DFT results

compound, space group, method, remark, total magnetic moment [μB per formula unit]
tetragonal Cu2PtPd6, P4_2/mnm, r²SCAN, -, 2.08
tetragonal MnIn2F4, I4/mmm, r²SCAN, other calculations of this phase find no net moment, 5.00
cubic Ga3InAs4, P-43m, r2SCAN+rVV10, -, 0.00
tetragonal Hf3TeS, P4/nmm, r2SCAN+D4, -, 0.00
tetragonal IrMo2B2, P4/mbm, r²SCAN, -, 0.00
orthorhombic Pt5Co, Cmmm, PBEsol, -, 3.35
tetragonal Ni2PtCoFe2, P4mm, mTASK, another spin order may be lower, 10.11
rhombohedral FeRbO2, R-3c, r2SCAN+U, -, 0.00
hexagonal Au2Ac, P6/mmm, r²SCAN, -, 0.00
trigonal B14C12N13, P-3, r²SCAN, -, 0.00
tetragonal NiCo2Fe5, I4/mmm, PBEsol, -, 17.33
tetragonal PdFeV2, P4/mmm, r²SCAN, -, 0.00
Be2NH, R-3m, SCAN, -, 0.00
Sb4Se3S3, R3m, HSE06+D3, -, 0.00
rhombohedral MoUO6, R3, r²SCAN, -, 0.00
LiNpVO6, P-1, r2SCAN+U, -, 1.00